First-principles data

ZnGeAs2 [Pbam], start: HSE06
functional: G0W0@HSE06 with spin-orbit coupling
G0W0 class margin: 0.41 eV
E_inv (G0W0, negative for inverted bands): 0.41 eV